First-principles data

Crystal, Symmetry, Case, Functional, Remark, ZPL position for hole capture by a center of charge 0 [eV], Lattice relaxation energy for hole capture by the 0 charge state [eV], Average phonon energy for hole capture in charge state 0 [meV], Lower bound to the Huang-Rhys S factor for hole capture at a centre in charge state 0, Classical barrier ΔEb for non-radiative hole capture in the 0 charge state [eV], PL peak position for radiative hole capture by the 0 charge state [eV]
TiSn9O20 (titanium tin oxide), "C2/m, no. 12", "F_O, 4i position, fractional coordinates 0.06, 0, 0.25", r2SCAN with HSE06 band edges, further charges may be stable, 2.78, 0.75, 75, 10.1, 1.36, 2.02